Computed values

Q: What does r²SCAN+rVV10 give for AsTeO4Br in P-1?
A: The heat of formation is -1.00 eV per atom.

Task: estimate the r²SCAN+rVV10 result for SnMoO3 (tin molybdenum oxide) in Pc.
Answer: heat of formation -1.85 eV per atom